Calculations on rocksalt BiSc with r2SCAN meta-GGA yield a phonon energy at which the cumulative resistivity at 77 K reaches 50% of its total of 9.8 meV.
With linear response in r²SCAN, we obtain for Sc6Mg2N (Fm-3m) a λep of 0.19.